Ga2MgSeSTe2 in P1, No. 1 by PBEsol+D3(BJ) → unit cell volume 183.0 Å³, number of atoms in the cell 7
Zn2Ni in P-3m1, No. 164 by HSE → unit cell volume (Z = 1) 39.35 Å³